First-principles data

| crystal | space group | method | result |
|---|---|---|---|
| In4Te2SeS | Pm | MACE-MPA-0+D3(BJ) (machine-learned potential) | volume of the unit cell 258.4 Å³; number of formula units Z 1 |
| InGa3As3Bi | Amm2 | DFT-PBEsol | unit cell volume (16 atoms) 418.4 Å³; volume per atom 26.15 Å³ |
| BaCa2MgSnSiO8 | P3 | DFT-r2SCAN | volume of the unit cell (14 atoms) 188.7 Å³; volume per atom 13.48 Å³ |
| Ca2AgY | P4mm | DFT-PBEsol | cell volume (4 atoms) 123.1 Å³ |